Calculated properties

r2SCAN run on orthorhombic Ca3Mg3Ge2O2 [No. 42] finished: unit cell volume (Z = 4) = 719.8 Å³
r2SCAN run on pyrochlore Nd2Hf2O7 finished: cell volume (88 atoms) = 1213 Å³